| Compound | Space group | Theory | Total spin moment [μB per formula unit] |
|---|---|---|---|
| As5 Cr4 Ni1 | C2, #5 | DFT (r2SCAN) | 6.15 |